First-principles data

When holes in InPSeS3 (P1) is calculated with HSE06 + spin-orbit coupling, the S (900 K, doping 1e+18 cm⁻³) is 700 μV/K, the S (900 K, doping 1e+19 cm⁻³) is 503 μV/K, the S (900 K, doping 1e+20 cm⁻³) is 313 μV/K and the S (900 K, doping 1e+21 cm⁻³) is 160 μV/K.
When free carriers (electrons) in K2NiF4-type calcium orthosilicate is calculated with r²SCAN + spin-orbit coupling, the S (900 K, doping 1e+18 cm⁻³) is -578 μV/K, the S (900 K, doping 1e+19 cm⁻³) is -380 μV/K, the S (900 K, doping 1e+20 cm⁻³) is -192 μV/K and the S (900 K, doping 1e+21 cm⁻³) is -57 μV/K.
We ran HSE06 + spin-orbit coupling on free holes in cubic Cs2GeCl6 (caesium hexachlorogermanate) (Fm-3m) and found that its S (900 K, doping 1e+18 cm⁻³) is 836 μV/K, its S (900 K, doping 1e+19 cm⁻³) is 638 μV/K, its S (900 K, doping 1e+20 cm⁻³) is 439 μV/K and its S (900 K, doping 1e+21 cm⁻³) is 241 μV/K.
When electrons in GaAlSb2 (P-4m2) is calculated with HSE06 + spin-orbit coupling, the S (900 K, doping 1e+18 cm⁻³) is -485 μV/K, the S (900 K, doping 1e+19 cm⁻³) is -307 μV/K and the S (900 K, doping 1e+20 cm⁻³) is -163 μV/K.
When free holes in orthorhombic Mg2HgS3 (Fdd2) is calculated with r²SCAN + spin-orbit coupling, the S (900 K, doping 1e+18 cm⁻³) is 762 μV/K, the S (900 K, doping 1e+19 cm⁻³) is 564 μV/K, the S (900 K, doping 1e+20 cm⁻³) is 366 μV/K and the S (900 K, doping 1e+21 cm⁻³) is 174 μV/K.
When free holes in monoclinic Zn2Ni3O8 (C2/m) is calculated with r²SCAN+U + spin-orbit coupling (remark: The undoped crystal's own electrons and holes change the coefficient by 10 μV/K or more up to 10¹⁹ per cm³ at 900 K, and the second set's often at heavier doping and lower temperature too. Those values hang on the gap, and on giving electrons and holes the same relaxation time. HSE06 gives these bands a gap of 2.32 eV), the S (900 K, doping 1e+18 cm⁻³) is 7 μV/K, the S (900 K, doping 1e+19 cm⁻³) is 534 μV/K, the S (900 K, doping 1e+20 cm⁻³) is 402 μV/K and the S (900 K, doping 1e+21 cm⁻³) is 206 μV/K.
When free carriers (electrons) in calcite-type indium(III) borate (R-3c) is calculated with HSE06 + spin-orbit coupling, the S (900 K, doping 1e+18 cm⁻³) is -538 μV/K, the S (900 K, doping 1e+19 cm⁻³) is -341 μV/K and the S (900 K, doping 1e+20 cm⁻³) is -158 μV/K.
We ran HSE06 + spin-orbit coupling on free holes in tetragonal ordered Hf0.5Ti0.5O2 (I41/a) and found that its S (900 K, doping 1e+18 cm⁻³) is 835 μV/K, its S (900 K, doping 1e+19 cm⁻³) is 636 μV/K, its S (900 K, doping 1e+20 cm⁻³) is 439 μV/K and its S (900 K, doping 1e+21 cm⁻³) is 247 μV/K.
We ran r²SCAN + spin-orbit coupling on free holes in triclinic CaBi2B4O10 (P-1) and found that its S (900 K, doping 1e+18 cm⁻³) is 754 μV/K, its S (900 K, doping 1e+19 cm⁻³) is 556 μV/K, its S (900 K, doping 1e+20 cm⁻³) is 356 μV/K and its S (900 K, doping 1e+21 cm⁻³) is 151 μV/K.
We ran HSE06 + spin-orbit coupling on free carriers (electrons) in trigonal SrZrWO6 (P-31c) (remark: The electrons are so heavy that they may hop rather than move in bands, which the calculation assumes) and found that its S (900 K, doping 1e+18 cm⁻³) is -834 μV/K, its S (900 K, doping 1e+19 cm⁻³) is -636 μV/K, its S (900 K, doping 1e+20 cm⁻³) is -438 μV/K and its S (900 K, doping 1e+21 cm⁻³) is -241 μV/K.
We ran HSE06 + spin-orbit coupling on free carriers (electrons) in monoclinic BaSiO3 (barium metasilicate) (C2/c) and found that its S (900 K, doping 1e+18 cm⁻³) is -539 μV/K, its S (900 K, doping 1e+19 cm⁻³) is -342 μV/K and its S (900 K, doping 1e+20 cm⁻³) is -159 μV/K.
We ran HSE06 + spin-orbit coupling on free carriers (electrons) in triclinic CaH4P2O8 (monobasic calcium phosphate) (P-1) and found that its S (900 K, doping 1e+18 cm⁻³) is -549 μV/K, its S (900 K, doping 1e+19 cm⁻³) is -352 μV/K and its S (900 K, doping 1e+20 cm⁻³) is -168 μV/K.